When holes in SnC2O4 (tin(II) oxalate) [C2/c] is calculated with HSE06 with spin–orbit coupling, the max. power factor/τ (T = 300 K) is 32 ×10¹⁰ W/(m K² s), the max. power factor/τ (T = 600 K) is 45 ×10¹⁰ W/(m K² s) and the max. power factor/τ (T = 900 K) is 49 ×10¹⁰ W/(m K² s).
When conduction-band electrons in HoAgPb [P63mc] is calculated with r2SCAN with spin–orbit coupling (remark: The undoped crystal's own electrons and holes change the coefficient by 10 μV/K or more up to 10²¹ per cm³ at 300 K, up to 10²¹ at 600 K and up to 10²¹ at 900 K, and the second set's often at heavier doping and lower temperature too. Those values hang on the overlap, and on giving electrons and holes the same relaxation time. r2SCAN can close a real gap), the max. power factor/τ (T = 300 K) is 2.0 ×10¹⁰ W/(m K² s), the max. power factor/τ (T = 600 K) is 7.9 ×10¹⁰ W/(m K² s) and the max. power factor/τ (T = 900 K) is 15 ×10¹⁰ W/(m K² s).
We ran HSE06 with spin–orbit coupling on electrons in SrC2-II [C2/c] and found that its max. power factor/τ (T = 300 K) is 3.8 ×10¹⁰ W/(m K² s), its max. power factor/τ (T = 600 K) is 11 ×10¹⁰ W/(m K² s) and its max. power factor/τ (T = 900 K) is 20 ×10¹⁰ W/(m K² s).
When electrons in CaHfSiO5 [C2/c] is calculated with r2SCAN with spin–orbit coupling, the max. power factor/τ (T = 300 K) is 4.9 ×10¹⁰ W/(m K² s), the max. power factor/τ (T = 600 K) is 16 ×10¹⁰ W/(m K² s) and the max. power factor/τ (T = 900 K) is 26 ×10¹⁰ W/(m K² s).
We ran r2SCAN with spin–orbit coupling on holes in C4H18Cl6Hg3N2O2S2 [P-1] (remark: The holes are so heavy that they may hop rather than move in bands, which the calculation assumes) and found that its max. power factor/τ (T = 300 K) is 6.4 ×10¹⁰ W/(m K² s), its max. power factor/τ (T = 600 K) is 6.4 ×10¹⁰ W/(m K² s) and its max. power factor/τ (T = 900 K) is 7.1 ×10¹⁰ W/(m K² s).
We ran r2SCAN with spin–orbit coupling on conduction-band electrons in perovskite sodium magnesium hydride and found that its highest power factor normalised by the relaxation time at 300 K with a Seebeck coefficient of magnitude no less than 100 microvolts per K is 6.0 ×10¹⁰ W/(m K² s).
We ran r2SCAN with spin–orbit coupling on conduction-band electrons in Sr5Si3 [I4/mcm] (remark: The undoped crystal's own electrons and holes change the coefficient by 10 μV/K or more up to 10²¹ per cm³ at 300 K, up to 10²¹ at 600 K and up to 10²¹ at 900 K, and the second set's often at heavier doping and lower temperature too. Those values, of which some even have their sign reversed, hang on the overlap, and on giving electrons and holes the same relaxation time. r2SCAN can close a real gap. HSE06 gives these bands no gap) and found that its max. power factor/τ (T = 300 K) is 0.68 ×10¹⁰ W/(m K² s), its max. power factor/τ (T = 600 K) is 1.7 ×10¹⁰ W/(m K² s) and its max. power factor/τ (T = 900 K) is 2.6 ×10¹⁰ W/(m K² s).
When holes in LaTiO2N [I212121] is calculated with r2SCAN with spin–orbit coupling, the max. power factor/τ (T = 300 K) is 14 ×10¹⁰ W/(m K² s), the max. power factor/τ (T = 600 K) is 28 ×10¹⁰ W/(m K² s) and the max. power factor/τ (T = 900 K) is 41 ×10¹⁰ W/(m K² s).
When conduction-band electrons in LaHO (lanthanum oxyhydride) [P4/nmm] is calculated with r2SCAN with spin–orbit coupling, the max. power factor/τ (T = 300 K) is 4.4 ×10¹⁰ W/(m K² s).
We ran r2SCAN with spin–orbit coupling on conduction-band electrons in YMgInS4 [Imma] and found that its max. power factor/τ (T = 300 K) is 1.9 ×10¹⁰ W/(m K² s), its max. power factor/τ (T = 600 K) is 5.1 ×10¹⁰ W/(m K² s) and its max. power factor/τ (T = 900 K) is 9.3 ×10¹⁰ W/(m K² s).
When holes in ZnO (zinc oxide) [R3m] is calculated with HSE06 with spin–orbit coupling, the max. power factor/τ (T = 300 K) is 15 ×10¹⁰ W/(m K² s), the max. power factor/τ (T = 600 K) is 39 ×10¹⁰ W/(m K² s) and the max. power factor/τ (T = 900 K) is 61 ×10¹⁰ W/(m K² s).
We ran HSE06 with spin–orbit coupling on conduction-band electrons in Si2Te3S [Cm] and found that its highest power factor normalised by the relaxation time at 900 K with a Seebeck coefficient of magnitude no less than 100 microvolts per K is 17 ×10¹⁰ W/(m K² s).